{"compound": "NdV4Mn3O12", "space_group": "C2/m", "method": "PBE+U", "unit-cell volume (40 atoms) [Å³]": 437.6}
{"compound": "NbPtS4", "space_group": "P2/m", "method": "PBE+D3(BJ)", "unit-cell volume (6 atoms) [Å³]": 112.8, "volume per atom [Å³]": 18.80}
{"compound": "hexagonal Ni4GeSi", "space_group": "P-6m2, No. 187", "method": "SevenNet-0 (machine-learned potential)", "conventional cell volume [Å³]": 68.47, "number of formula units Z": 1, "volume per atom [Å³]": 11.41}
{"compound": "sphene (calcium titanium silicate)", "space_group": "C2/c, No. 15", "method": "r2SCAN", "cell volume (32 atoms) [Å³]": 368.0}